Calculated properties

We ran HSE06 hybrid DFT on the Ge-Te pair (GeSi–TeSi) in c-Si and found that its total spin moment for q = +2 is 0 μB, its total spin moment for q = +1 is 1 μB and its total spin moment for q = 0 is 0 μB.
When the N-N pair (NO–NO) in C-type O₃Sc₂ is calculated with HSE06 hybrid DFT, the total spin moment for q = +3 is 1 μB, the total spin moment for q = +2 is 2 μB, the total spin moment for q = +1 is 1 μB and the total spin moment for q = -2 is 0 μB.
We ran HSE06 hybrid DFT on the N-N pair (NO–NO) in anatase O₂Ti (remark: N_O–N_O(+8) has rearranged away from the named sites; N_O–N_O(+8) may not be converged; a level of N_O–N_O may be missing) and found that its total spin moment for q = +8 is 0 μB.
We ran HSE06 hybrid DFT on Al on Zn's site next to Ga on Zn's site in InGaZnO4 (P2/m) (an ordered alloy) and found that its total spin moment for q = +2 is 0 μB.
We ran HSE06 hybrid DFT on the Hf-vacancy pair (HfGe–VGe) in α-quartz GeO₂ and found that its total spin moment for q = 0 is 0 μB and its total spin moment for q = -1 is 1 μB.
We ran HSE06 hybrid DFT on the vacancy-H pair (Vac_Te–Hᵢ) in zinc-blende CdTe and found that its total spin moment for q = +3 is 0 μB, its total spin moment for q = +1 is 0 μB and its total spin moment for q = -1 is 0 μB.
When the Re-vacancy pair (ReMo–VMo) in 2H-MoS₂ is calculated with HSE06 hybrid DFT, the total spin moment for q = 0 is 1 μB, the total spin moment for q = -1 is 0 μB and the total spin moment for q = -2 is 1 μB.
When the W-O pair (W_Hf–Oᵢ) in monoclinic HfO₂ is calculated with HSE06 hybrid DFT, the total spin moment for q = 0 is 0 μB and the total spin moment for q = -1 is 1 μB.